According to rVV10, NaScSe₂O₆ in #62 has a unit cell volume of 584.4 Å³ and a number of atoms in the cell of 40.
At the PET-OMat-S (machine-learned potential) level, SrMgAg₂Ga₂ intermetallic in #164 shows a unit cell volume (Z = 1) of 134.9 Å³.
According to r2SCAN+D3(BJ), 1T-NbS₂ in #164 has a volume of the conventional unit cell of 58.00 Å³ and a number of atoms in the cell of 3.
At the TM level, HfGe in Cmcm shows a unit-cell volume of 141.9 Å³ and a number of atoms in the cell of 8.
According to PBE, fluorite-type SrCl₂ in #225 has a conventional cell volume of 348.8 Å³ and a number of formula units Z of 4.
At the PBEsol level, BaSrAl4Se4Te4 in C222 shows a unit cell volume of 852.7 Å³ and a number of atoms in the cell of 28.
According to r2SCAN+D3(BJ), Al5GaTe6 in Cm has a volume of the conventional unit cell (24 atoms) of 752.1 Å³ and a volume per atom of 31.34 Å³.
At the PBE+D3 level, Mg₂AsCl in #160 shows a unit-cell volume (hexagonal axes, 12 atoms) of 311.5 Å³.